{"compound": "Br6CsPaTl", "space_group": "P-31c", "method": "r²SCAN+rVV10", "electron density of states mass [m_e]": 11, "effective density of conduction states at 300 K [per cm³]": 9.8e+20, "distance to the next conduction band of its spin [eV]": 0.00, "distance to the conduction bottom of the other spin [eV]": 0.36, "hole density of states mass [m_e]": 20, "effective density of valence states at 300 K [per cm³]": 2.2e+21}
{"compound": "AmClF2", "space_group": "Cmcm", "method": "r2SCAN", "electron density of states mass [m_e]": 20, "effective density of conduction states at 300 K [per cm³]": 2.3e+21, "distance to the next conduction band of its spin [eV]": 0.00, "distance to the conduction bottom of the other spin [eV]": 2.39, "hole mass [m_e]": 4.5, "hole density of states mass [m_e]": 3.7}
{"compound": "calcium scandium oxide", "space_group": "Cmcm", "method": "r2SCAN", "electron density of states mass [m_e]": 1.0, "effective density of conduction states at 300 K [per cm³]": 2.5e+19, "distance to the next conduction band [eV]": 0.18, "hole mass [m_e]": 1.9, "hole density of states mass [m_e]": 3.7, "effective density of valence states at 300 K [per cm³]": 1.8e+20}
{"compound": "Na6CdF8", "space_group": "Fm-3m", "method": "r2SCAN", "electron density of states mass [m_e]": 0.62, "effective density of conduction states at 300 K [per cm³]": 1.2e+19, "distance to the next conduction band [eV]": 4.14, "hole mass [m_e]": 7.4, "hole density of states mass [m_e]": 20, "effective density of valence states at 300 K [per cm³]": 2.2e+21}
{"compound": "KLaNaO5Ta", "space_group": "P4/nmm", "method": "r2SCAN", "electron density of states mass [m_e]": 1.1, "effective density of conduction states at 300 K [per cm³]": 2.7e+19, "distance to the next conduction band [eV]": 0.74, "hole mass [m_e]": 2.5, "hole density of states mass [m_e]": 11, "effective density of valence states at 300 K [per cm³]": 8.8e+20}
{"compound": "Eu4K2Na2Nb2O13", "space_group": "C2/c", "method": "r2SCAN", "electron density of states mass [m_e]": 14, "effective density of conduction states at 300 K [per cm³]": 1.4e+21, "distance to the next conduction band of its spin [eV]": 0.00, "distance to the conduction bottom of the other spin [eV]": 3.34, "hole mass [m_e]": 36, "hole density of states mass [m_e]": 9.9}
{"compound": "Ag2Ba2CuF14Zn", "space_group": "C2/c", "method": "r2SCAN", "electron density of states mass [m_e]": 13, "effective density of conduction states at 300 K [per cm³]": 1.2e+21, "distance to the next conduction band of its spin [eV]": 0.00, "hole mass [m_e]": 41, "hole density of states mass [m_e]": 9.9, "effective density of valence states at 300 K [per cm³]": 7.8e+20}
{"compound": "CuGaHfSe3", "space_group": "Cmcm", "method": "r2SCAN", "electron density of states mass [m_e]": 1.6, "effective density of conduction states at 300 K [per cm³]": 5.3e+19, "distance to the next conduction band [eV]": 0.00, "hole mass [m_e]": 0.65, "hole density of states mass [m_e]": 1.2, "effective density of valence states at 300 K [per cm³]": 3.4e+19}
{"compound": "SrMnInBr5", "space_group": "C2/c", "method": "r²SCAN+U+rVV10", "electron density of states mass [m_e]": 3.5, "effective density of conduction states at 300 K [per cm³]": 1.6e+20, "distance to the next conduction band of its spin [eV]": 0.12, "hole mass [m_e]": 4.8, "hole density of states mass [m_e]": 4.6, "effective density of valence states at 300 K [per cm³]": 2.5e+20}
{"compound": "BrCl6K2U", "space_group": "P1", "method": "r²SCAN+U", "electron density of states mass [m_e]": 5.9, "effective density of conduction states at 300 K [per cm³]": 3.6e+20, "distance to the next conduction band of its spin [eV]": 0.01, "distance to the conduction bottom of the other spin [eV]": 0.51, "hole density of states mass [m_e]": 16, "effective density of valence states at 300 K [per cm³]": 1.6e+21}
{"compound": "Ag2I6O18Ti", "space_group": "R-3", "method": "r2SCAN", "electron density of states mass [m_e]": 4.2, "effective density of conduction states at 300 K [per cm³]": 2.2e+20, "distance to the next conduction band [eV]": 0.11, "hole mass [m_e]": 13, "hole density of states mass [m_e]": 18, "effective density of valence states at 300 K [per cm³]": 1.9e+21}
{"compound": "Ag2Cl6RbSb", "space_group": "R3", "method": "r²SCAN+rVV10", "electron density of states mass [m_e]": 2.3, "effective density of conduction states at 300 K [per cm³]": 8.5e+19, "distance to the next conduction band [eV]": 0.27, "hole mass [m_e]": 1.8, "hole density of states mass [m_e]": 7.2, "effective density of valence states at 300 K [per cm³]": 4.9e+20}
{"compound": "BiO8V2Y", "space_group": "I-4m2", "method": "r2SCAN", "electron density of states mass [m_e]": 1.6, "effective density of conduction states at 300 K [per cm³]": 5.3e+19, "distance to the next conduction band [eV]": 0.52, "hole mass [m_e]": 1.4, "hole density of states mass [m_e]": 2.3, "effective density of valence states at 300 K [per cm³]": 8.8e+19}
{"compound": "NaPSe4Zn", "space_group": "I-4", "method": "r²SCAN+rVV10", "electron density of states mass [m_e]": 2.2, "effective density of conduction states at 300 K [per cm³]": 8.4e+19, "distance to the next conduction band [eV]": 1.30, "hole mass [m_e]": 2.5, "hole density of states mass [m_e]": 10, "effective density of valence states at 300 K [per cm³]": 8.2e+20}
{"compound": "C8H9ClO2", "space_group": "Pnma", "method": "r²SCAN+rVV10", "electron density of states mass [m_e]": 7.2, "effective density of conduction states at 300 K [per cm³]": 4.9e+20, "distance to the next conduction band [eV]": 0.00, "hole mass [m_e]": 2.6, "hole density of states mass [m_e]": 2.7, "effective density of valence states at 300 K [per cm³]": 1.1e+20}
{"compound": "cubic CsSnCl3", "space_group": "Pm-3m", "method": "r²SCAN+rVV10", "electron density of states mass [m_e]": 0.89, "effective density of conduction states at 300 K [per cm³]": 2.1e+19, "distance to the next conduction band [eV]": 0.00, "hole mass [m_e]": 0.093, "hole density of states mass [m_e]": 0.086, "effective density of valence states at 300 K [per cm³]": 6.4e+17}
{"compound": "FePtInO6", "space_group": "P42nm", "method": "r²SCAN+U", "electron density of states mass [m_e]": 5.6, "effective density of conduction states at 300 K [per cm³]": 3.4e+20, "distance to the next conduction band of its spin [eV]": 0.06, "hole mass [m_e]": 3.8, "hole density of states mass [m_e]": 8.0, "effective density of valence states at 300 K [per cm³]": 5.6e+20}
{"compound": "CaCl5RbTl2", "space_group": "Immm", "method": "r²SCAN+rVV10", "electron density of states mass [m_e]": 2.8, "effective density of conduction states at 300 K [per cm³]": 1.1e+20, "distance to the next conduction band [eV]": 0.20, "hole mass [m_e]": 0.95, "hole density of states mass [m_e]": 1.4, "effective density of valence states at 300 K [per cm³]": 4.2e+19}
{"compound": "C13H16I2N4O", "space_group": "P-1", "method": "r²SCAN+rVV10", "electron density of states mass [m_e]": 6.1, "effective density of conduction states at 300 K [per cm³]": 3.8e+20, "distance to the next conduction band [eV]": 0.07, "hole mass [m_e]": 6.0, "hole density of states mass [m_e]": 7.3, "effective density of valence states at 300 K [per cm³]": 5e+20}
{"compound": "C4H5CoN9", "space_group": "P21/c", "method": "r²SCAN+rVV10", "electron density of states mass [m_e]": 20, "effective density of conduction states at 300 K [per cm³]": 2.3e+21, "distance to the next conduction band of its spin [eV]": 0.00, "hole density of states mass [m_e]": 18, "effective density of valence states at 300 K [per cm³]": 1.9e+21, "distance to the next valence band of its spin [eV]": 0.00}
{"compound": "Ag2LiNbSe4", "space_group": "P-42m", "method": "r²SCAN+rVV10", "electron density of states mass [m_e]": 2.1, "effective density of conduction states at 300 K [per cm³]": 7.5e+19, "distance to the next conduction band [eV]": 0.40, "hole mass [m_e]": 0.74, "hole density of states mass [m_e]": 1.2, "effective density of valence states at 300 K [per cm³]": 3.2e+19}
{"compound": "Br2F11K", "space_group": "I4/mcm", "method": "r2SCAN", "electron density of states mass [m_e]": 3.6, "effective density of conduction states at 300 K [per cm³]": 1.7e+20, "distance to the next conduction band [eV]": 0.13, "hole mass [m_e]": 40, "hole density of states mass [m_e]": 28, "effective density of valence states at 300 K [per cm³]": 3.7e+21}
{"compound": "O4VZr", "space_group": "C2/m", "method": "r²SCAN+U", "electron density of states mass [m_e]": 13, "effective density of conduction states at 300 K [per cm³]": 1.1e+21, "distance to the next conduction band of its spin [eV]": 0.00, "hole mass [m_e]": 6.9, "hole density of states mass [m_e]": 13, "effective density of valence states at 300 K [per cm³]": 1.1e+21}
{"compound": "Rb3KZn2Sn2", "space_group": "Pm", "method": "r2SCAN", "electron density of states mass [m_e]": 1.1, "effective density of conduction states at 300 K [per cm³]": 3e+19, "distance to the next conduction band [eV]": 0.40, "hole mass [m_e]": 1.2, "hole density of states mass [m_e]": 1.6, "effective density of valence states at 300 K [per cm³]": 4.8e+19}